First-principles data

- La2NiTiO6 (P21/c): Boltzmann equation in r²SCAN+U share of the lattice thermal conductivity that is tunnelling between modes at 300 K by the Boltzmann equation in r2SCAN+U 10.65 %, mean width of the phonons, as a share of their frequency, at 300 K by the Boltzmann equation in r2SCAN+U 2.92 %